{"formula": "CaRuO3(O2)", "sg": "C2/m", "xc": "DFT-r2SCAN", "magnetic moment [μB/formula unit]": 0.00}